* HoPdGa [Pnma], (001) surface, ending in Ho over Pd: r2SCAN meta-GGA work function 3.26 eV
* CuIn2AsS2 (1 0 1) surface [I-4m2], terminated by In over As: r2SCAN meta-GGA work function 3.53 eV
* hcp osmium (10-10) surface: r2SCAN meta-GGA work function 5.08 eV; vs experiment: work function = 5.34 eV (single crystal, (10-10) face)
* ScVB4 [P6/mmm], (11-20) surface, 6.0 Å film: r2SCAN meta-GGA work function 4.53 eV
* orthorhombic YPdAl (0 0 1) surface, 7.7 Å thick layer: HSE03 work function 3.22 eV
* Au4Se5S (0 0 1) surface [Pmmn]: r2SCAN meta-GGA work function 5.38 eV
* Th2MnAl3 (10-10) surface [P6_3/mmc]: r2SCAN meta-GGA work function 3.21 eV
* PtCu4 (0 0 1) surface [I4/m], 7.4 Å thick layer: optB88-vdW (remark: doubtful: the k-mesh, or the interpolation on it, may be too coarse) work function 4.91 eV